Simulation summary

| Crystal | Symmetry | System | Theory | Remark | Result |
|---|---|---|---|---|---|
| Nb4Ta4CN3 | P3m1 | neutral interstitial carbon (C_i), vs. pure elements, 48 atoms/cell | SevenNet-l3i5 (machine-learned potential) | - | ΔE_f -1.69 eV |
| In2Ba2Se5 | Pbca | - | r2SCAN+rVV10 | - | conduction-band density of states effective mass 0.28 m₀; DOS effective mass m_d* for holes 1.18 m₀; minimum energy separation to the next conduction band for states near the CBM 0.32 eV; smallest principal value of the conduction-band effective mass tensor 0.27 m₀; m*_e along the heaviest axis 0.34 m₀; abs(E_c↑ − E_c↓) 0.00 eV |
| fergusonite lanthanum niobate(110) | C2/c | 4.9 Å thick film | HLE17 | - | valence band maximum below the vacuum level 8.49 eV |
| Zn3P2S8 | P-4n2 | holes | HSE06 with spin–orbit coupling | - | Seebeck coefficient at 600 K and a carrier concentration of 1e+18 cm⁻³ 637 μV K⁻¹; Seebeck coefficient at 600 K and a carrier concentration of 1e+19 cm⁻³ 440 μV K⁻¹; Seebeck coefficient at 600 K and a carrier concentration of 1e+20 cm⁻³ 253 μV K⁻¹; Seebeck coefficient at 600 K and a carrier concentration of 1e+21 cm⁻³ 110 μV K⁻¹ |
| Sn4SSe2Te | Cmmm | - | DFT-r2SCAN | - | lowest Γ-point phonon frequency excluding acoustic modes (imaginary reported as negative) -60.37 cm⁻¹ |
| Cu2Nb8O21 | C2/m | holes | r2SCAN with spin–orbit coupling | The undoped crystal's own electrons and holes change the coefficient by 10 μV/K or more up to 10¹⁸ per cm³ at 600 K and up to 10¹⁹ at 900 K, and the second set's often at heavier doping and lower temperature too. Those values, of which some even have their sign reversed, hang on the gap, and on giving electrons and holes the same relaxation time. r2SCAN usually makes a gap too narrow. HSE06 gives these bands a gap of 2.09 eV; The holes are so heavy that they may hop rather than move in bands, which the calculation assumes | Seebeck coefficient at 600 K and a carrier concentration of 1e+18 cm⁻³ 765 μV K⁻¹; Seebeck coefficient at 600 K and a carrier concentration of 1e+19 cm⁻³ 599 μV K⁻¹; Seebeck coefficient at 600 K and a carrier concentration of 1e+20 cm⁻³ 400 μV K⁻¹; Seebeck coefficient at 600 K and a carrier concentration of 1e+21 cm⁻³ 197 μV K⁻¹ |
| Ga3Ni5La2 | Ibam | - | DFT-r2SCAN | - | ω_p 2.89 eV; square root of the mean-square Fermi velocity 2.81 ×10⁵ m/s; product of resistivity and mean free path 17.9 ×10⁻¹⁶ Ω m²; minimum plasma frequency 2.59 eV; maximum plasma energy ħω_p 3.13 eV; ρ × λ (best axis) 15.9 ×10⁻¹⁶ Ω m² |
| AlAgSeS | Cc | holes | HSE06 with spin–orbit coupling | - | Seebeck coefficient at 300 K and a carrier concentration of 1e+18 cm⁻³ 614 μV K⁻¹; Seebeck coefficient at 300 K and a carrier concentration of 1e+19 cm⁻³ 419 μV K⁻¹; Seebeck coefficient at 300 K and a carrier concentration of 1e+20 cm⁻³ 249 μV K⁻¹; Seebeck coefficient at 300 K and a carrier concentration of 1e+21 cm⁻³ 121 μV K⁻¹ |
| Zn4SeSPo2 | I-4 | - | DFT-PBEsol | - | lowest Γ-point phonon frequency excluding acoustic modes (imaginary reported as negative) 48.28 cm⁻¹ |
| AlAuPt2 | P4/mmm | - | optB86b-vdW | - | formation energy per atom -0.56 eV atom⁻¹ |
| ZnMg2SSe2 | Imm2 | - | TPSSh | - | calculated E_gap 3.10 eV |
| InGaZnO4 | P2/m | Al on Zn's site next to a vacancy of Ga, an ordered alloy | DFT-HSE06 | the host may rearrange around Al_Zn–v_Ga(+1); Al_Zn–v_Ga can rearrange into a lower defect; shallow levels aren't counted | highest charge state in which the defect is stable 1 e |
| Ag3FeSc4 | P4/mmm | - | DFT-r2SCAN | - | resistivity × MFP, worst axis 16.5 ×10⁻¹⁶ Ω m²; spin polarisation of the current 28 % |
| AlB3N4 | Amm2 | - | HSE06+BSE | - | lowest direct exciton binding energy 0.409 eV; refractive index at λ = 589 nm from the Bethe–Salpeter equation 2.128 |
| InMg2SbN4 | Pmn2_1 | silicon substituting for antimony (Si_Sb), μ_i fixed by the host's decomposition phases | r2SCAN with HSE06 band edges | - | formation energy at the VBM for charge state +3 1.71 eV; formation energy at the VBM for charge state +2 1.59 eV; formation energy at the VBM for charge state 0 1.88 eV; formation energy at the VBM for charge state -1 2.93 eV |
| C13H13FO4 | P2_1 | - | r2SCAN+rVV10 | - | C–H nearest-neighbor distance 1.08 angstrom; shortest C–C distance 1.39 angstrom; C–F nearest-neighbor distance 1.40 angstrom; C–O nearest-neighbor distance 1.41 angstrom |